CrGe2F6 (P-1), sheet, 2 layers / BEEF-vdW / cleavage energy Ecl: 0.11 J/m2
Hf3TiS4Se4 (Pm), sheet, 2 layers / SevenNet-0+D3(BJ) (machine-learned potential) / cleavage energy Ecl: 0.46 J/m2
ordered Hf₀.₄Zr₀.₆Se₂ (C2/m), 2D sheet, layer count 2 / HSE06+D3 / cleavage energy Ecl: 0.26 J/m2
SbTeCl (P3m1), 2D sheet, layer count 3 / r2SCAN+D3(BJ) / cleavage energy Ecl: 0.44 J/m2
SbS₂ (C2/m), 2D sheet, layer count 2 / r2SCAN+D3(BJ) / cleavage energy Ecl: 0.42 J/m2
MnSnSe4 (C2/m), sheet, 1 layer / LDA / cleavage energy Ecl: 0.32 J/m2
Hf₂ZrSnS₈ (C2/m), 2D sheet, 1-layer slab / PET-MAD-S 1.6+D3(BJ) (machine-learned potential) / cleavage energy Ecl: 0.32 J/m2
ordered ZrS₁.₅Se₀.₅ (C2/m), 2D sheet, 1-layer slab / HSE06+D3 / cleavage energy Ecl: 0.21 J/m2
GaSeF (Pnnm), 2D sheet, layer count 2 / SevenNet-l3i5+D3(BJ) (machine-learned potential) / cleavage energy Ecl: 0.34 J/m2
SnGeO₃ (P2₁/c), 2D sheet, 1-layer slab / rVV10 / cleavage energy Ecl: 0.29 J/m2
H4Al2Si2O9 (P1), sheet, 1 layer / rev-vdW-DF2 / cleavage energy Ecl: 0.51 J/m2
Mn₂SnS₆ (C2/m), 2D sheet, layer count 2 / rVV10 / cleavage energy Ecl: 0.42 J/m2
InGa2TeSe2 (Cm), sheet, 1 layer / r2SCAN+D3(BJ)-ATM / cleavage energy Ecl: 0.22 J/m2
VSe₂ (vanadium diselenide) (R3m), 2D sheet, 1-layer slab / r2SCAN+D3(BJ) / cleavage energy Ecl: 0.44 J/m2
CaOCl (C2/m), 2D sheet, layer count 3 / HSE06+D3 / cleavage energy Ecl: 0.17 J/m2
MnPtSe₄ (C2/m), 2D sheet, 1-layer slab / rVV10 (remark: not the ground state) / cleavage energy Ecl: 0.48 J/m2
Sn₂PtSe₆ (P3̄1m), 2D sheet, layer count 2 / r2SCAN+rVV10 / cleavage energy Ecl: 0.29 J/m2
SbTeBr (P3m1), 2D sheet, layer count 2 / rVV10 / cleavage energy Ecl: 0.44 J/m2
InSiTe₃ (C2/m), 2D sheet, layer count 2 / MACE-MPA-0+D3(BJ) (machine-learned potential) / cleavage energy Ecl: 0.40 J/m2
VCl3 (C2/m), sheet, 2 layers / rVV10 / cleavage energy Ecl: 0.28 J/m2
Bi₃S₄ (R3̄m), 2D sheet, 1-layer slab / r2SCAN+D3(BJ) / cleavage energy Ecl: 0.30 J/m2
ZrTiS₂Se₂ (P2/m), 2D sheet, 1-layer slab / LDA / cleavage energy Ecl: 0.34 J/m2
ZrPtSSe₃ (Pm), 2D sheet, layer count 2 / PET-OMAD-S+D3(BJ) (machine-learned potential) / cleavage energy Ecl: 0.84 J/m2
MnNb₂S₆ (C2/m), 2D sheet, layer count 2 / r2SCAN+rVV10 (remark: not the ground state) / cleavage energy Ecl: 0.37 J/m2
ordered GeS₀.₅Se₀.₅ (Pmc2₁), 2D sheet, layer count 3 / rev-vdW-DF2 / cleavage energy Ecl: 0.51 J/m2
ZrSn₃Se₈ (P2/m), 2D sheet, layer count 2 / rVV10 / cleavage energy Ecl: 0.38 J/m2
CoAlCl6 (C2), sheet, 3 layers / rVV10 / cleavage energy Ecl: 0.28 J/m2
CdBr2 (R-3m), sheet, 3 layers / rVV10 / cleavage energy Ecl: 0.27 J/m2
In7GaSe8 (R3m), sheet, 1 layer / PET-MAD-S 1.6+D3(BJ) (machine-learned potential) / cleavage energy Ecl: 0.30 J/m2
ordered GaTe₀.₅Se₀.₅ (C2/m), 2D sheet, layer count 2 / PET-OMAD-S+D3(BJ) (machine-learned potential) / cleavage energy Ecl: 0.49 J/m2
WMoS₂Se₂ (C2/m), 2D sheet, 1-layer slab / SevenNet-l3i5+D3(BJ) (machine-learned potential) / cleavage energy Ecl: 0.54 J/m2
BiSb₃Se₄Te₂ (Cm), 2D sheet, layer count 3 / rVV10 / cleavage energy Ecl: 0.43 J/m2